hcp Pb, initial symmetry C2/m by DFT (LDA) => compression modulus 53 GPa; vs lab value: bulk modulus 46.63 GPa (hcp, high-pressure phase, extrapolated to zero pressure, diamond anvil XRD)
Ba2N2Cl (C2/c, #15) by DFT (PBEsol) => DOS within ~0.4 eV of EF 0.389 states/eV per atom
Ga4PtRh (P4/mmm, #123) by DFT (r2SCAN) => average Bader charge of Rh -1.08 e, average Bader charge of Pt -1.35 e, average Bader charge of Ga 0.61 e
zinc-blende MgSe by PBEsol, with HSE06's band energies => ambipolar mobility 32.3 cm² V⁻¹ s⁻¹
CoBa3N3 (P63/m, #176) by hybrid DFT (HSE06) => calculated band-gap energy 0.32 eV
InOCl (Pmmn, #59) by r2SCAN+rVV10 => electron occupation of the 3p subshell per chlorine atom 5.3, occupied Cl 3p band centre relative to the VBM -1.54 eV
WMg3O6 (R-3, #148) by DFT (r2SCAN) (remark: without LO-TO splitting) => highest-frequency Γ mode without LO–TO splitting 860 cm-1
GaFe5 (P4/mmm, #123) by LDA (VWN) => magnetic moment 1.89 Bohr magnetons per atom
post-titanite CaGe2O5 by DFT (r2SCAN) => position of the strongest Raman peak 648 cm-1, area fraction of the most intense Raman line in per cent 30, Raman scattering efficiency S of the strongest mode 66 ×10⁻⁹ per cm per sr, sum of the scattering efficiencies of all Raman lines 220 ×10⁻⁹ per cm per sr, mean ε∞ 3.64
C13H19N3O5 (P21, #4) by r2SCAN+rVV10 => atomic volume 8.3 A^3/atom
VZr2Si2(301) surface (P4/mbm, #127) by DFT (r2SCAN) => γ_surf 2.12 J/m²
Sr2BeSi2O7 (P-421m), (101) surface by DFT (r2SCAN) => γ_surf 1.06 J/m²
Zn2CdMgS4 (I-42m, #121) by rMS-RPBEl => atomic volume 22.3 A^3/atom
HfSe2 (R-3m) by sX-LDA => calculated band-gap energy 0.64 eV; vs lab value: HfSe2 (P-3m1): band gap 1.1 eV
NaAg2CrBr6 (R3) by r2SCAN+U+rVV10 => energy above the ground-state hull 48 meV/atom, density ρ 4.92 g/cm³
cotunnite (PbCl2) (Pnma, #62) by r2SCAN+rVV10 => average Bader charge of Pb 1.36 e, average Bader charge of Cl -0.68 e